## Sn2Si2CGe3 (R3m)
SCAN results
cell volume (hexagonal axes, 24 atoms): 528.9 Å³

## monoclinic NiFe (C2/m)
DFT-r2SCAN results
cell volume: 89.92 Å³
number of atoms in the cell: 8

## orthorhombic RhTe4 (Ccce)
r2SCAN+rVV10 results
cell volume (20 atoms): 539.6 Å³

## monoclinic Hg2Ca3As2P2 (Cm)
PET-OMAD-S (machine-learned potential) results
cell volume: 399.9 Å³
number of formula units Z: 2

## monoclinic AlYLa2O6 (C2/m)
DFT (LDA) results
cell volume (Z = 2): 251.0 Å³

## CrPt4 (I4/m)
DFT-HSE06 results
cell volume (Z = 2): 151.5 Å³

## trigonal Cu8Ru3Ni (P-3m1)
PET-OMat-S (machine-learned potential) results
cell volume: 147.9 Å³
number of formula units Z: 1

## HgZn6O7 (R3)
r2SCAN+rVV10 results
cell volume (hexagonal axes): 518.3 Å³
number of formula units Z: 3

## BaCaGa (P4/nmm)
MACE-MPA-0 (machine-learned potential) results
cell volume (Z = 2): 221.6 Å³
volume per atom: 36.93 Å³

## hexagonal Cu3Ni3Mn4Si2 (P-6m2)
DFT-r2SCAN results
cell volume: 148.1 Å³
number of formula units Z: 1

## monoclinic Mn2Li7KO6 (C2/m)
PBE+U results
cell volume (32 atoms): 384.6 Å³

## trigonal In2TeS (P3m1)
rev-vdW-DF2 results
cell volume: 149.2 Å³
number of atoms in the cell: 4

## 6H-SiC (P63mc)
non-SCC DFTB (tight binding) results
cell volume (12 atoms): 126.5 Å³

## Ba2In2O5 (Ima2)
SevenNet-0 (machine-learned potential) results
cell volume (36 atoms): 638.8 Å³
volume per atom: 17.74 Å³

## Li2CuAsS4 (I-4)
DFT-r2SCAN results
cell volume (16 atoms): 313.3 Å³
volume per atom: 19.58 Å³

## Pt7Ni4 (P-1)
DFT-PBEsol results
cell volume (Z = 1): 148.8 Å³

## Cs2CuAgPo2 (P-4m2)
r2SCAN+D3(BJ)-ATM results
cell volume: 215.0 Å³
number of atoms in the cell: 6

## B2 titanium aluminide
DFT-r2SCAN results
cell volume: 31.91 Å³
number of atoms in the cell: 2
volume per atom: 15.95 Å³

## D022 Ga3Ta
DFT-PBEsol results
cell volume (8 atoms): 123.1 Å³

## CaLaGaPb (Amm2)
DFT-PBEsol results
cell volume (8 atoms): 233.4 Å³
volume per atom: 29.17 Å³

## tetragonal Hf3Se2 (I4/mmm)
vdW-DF-cx results
cell volume: 204.8 Å³
number of atoms in the cell: 10

## ScZrTe3 (Imm2)
DFT-r2SCAN results
cell volume: 293.4 Å³
number of atoms in the cell: 10

## hexagonal CsSb4O6I (P6/mmm)
vdW-DF3-opt2 results
cell volume (Z = 1): 282.6 Å³

## tetragonal CoIrW2 (I4/mmm)
DFT-PBEsol results
cell volume: 110.3 Å³
number of formula units Z: 2
volume per atom: 13.79 Å³

## orthorhombic HgRb2Te2 (Cmc21)
r2SCAN+rVV10 results
cell volume (20 atoms): 803.0 Å³

## rhombohedral FeCuO3 (R-3)
r2SCAN+U results
cell volume (hexagonal axes): 292.8 Å³
number of formula units Z: 6

## monoclinic FeAuO2 (C2/m)
MACE-MPA-0 (machine-learned potential) results
remark: doubtful
cell volume (Z = 2): 103.8 Å³
volume per atom: 12.97 Å³

## tetragonal VCu2LiSe4 (P-42m)
BLYP results
cell volume: 216.6 Å³
number of formula units Z: 1

## WB4 (P63/mmc)
DFT (LDA) results
cell volume (10 atoms): 80.09 Å³

## chalcopyrite cadmium germanium arsenide
HSE12 results
cell volume: 399.6 Å³
number of atoms in the cell: 16
volume per atom: 24.98 Å³

## trigonal SiGe (P3m1)
DFT (LDA) results
cell volume (6 atoms): 125.0 Å³

## tetragonal Au2RuCo (I-4m2)
DFT (LDA) results
cell volume: 115.1 Å³
number of atoms in the cell: 8